DFT results

crystal & space group & functional & result \\
\hline
rhombohedral K$_8$H$_3$Br$_4$Cl & R$\bar{3}$m & r2SCAN+rVV10 & nearest neighbours (K–H) 2.98 Å; nearest neighbours (K–Cl) 3.07 Å; nearest neighbours (K–Br) 3.17 Å \\
rhombohedral Ba$_2$SbF & R$\bar{3}$m & r2SCAN+rVV10 & magnetic moment 0.00 μB per atom \\